First-principles data

Ga4GeSb2Se (I-42m) by r²SCAN+rVV10 → mass of Mg taken up in step 1 relative to initial sample mass 3.6 %